Calculated properties

[r2SCAN meta-GGA] HfTaVC2 (space group R3m): K0 = 224 GPa
[r2SCAN meta-GGA] Fe5GeB2 (space group I4/mcm): crystal density = 7.55 g/cm³, signed distance to the hull of all other phases (positive above) = 37 meV per atom, cohesive energy of the solid = 5.11 eV per atom, DOS at the Fermi level = 0.47 per eV per atom
[r²SCAN+rVV10] Ti4NiBi2 (space group I4/mcm): E_form = -0.4 eV per atom
[r²SCAN, of the electrons alone, at long wavelengths] NaLiI2 (space group Pna21): optical birefringence = 0.013, optical refractive index = 1.670
[r²SCAN+U+rVV10] MnPt3O6 (space group Cmmm): calculated bandgap = 0.5 eV
[SevenNet-0 (machine-learned potential)] Si3HfCN3 (space group P4mm) (remark: without LO-TO splitting): highest-frequency Γ mode without LO–TO splitting = 875 cm^-1
[a symmetry test for polarity (on r²SCAN's structure)] CuFe2InSe4 (space group I-42m): intrinsic coercive field = 0.0 MV/cm
[PBEsol+DMFT at 600 K, paramagnetic] LiVCl3 (space group P6322), double counting: following, kelvin: 600: DMFT band gap in the paramagnetic phase = 2.6 eV, maximum persistent local moment μ_loc (one Cartesian component, paramagnetic DMFT) = 2.9 Bohr magnetons, largest single-axis instantaneous local moment from dynamical mean-field theory = 3.01 Bohr magnetons
[r2SCAN meta-GGA] CsAgC2 (space group P4/mmm): net spin moment = 0.0 μB per atom
[DFT (PBEsol)] Au2BiSn (space group P-6m2) (remark: doubtful): mean magnitude of the group velocity on the Fermi surface = 7.859 10⁵ m/s
[PBE+D3(BJ)] CdCl2 (space group R-3m), two-dimensional structure, 3L: cleaving energy = 0.2 J/m²
[r²SCAN+rVV10] CdInBr3 (space group Pnma): volume per atom = 30 Å³ per atom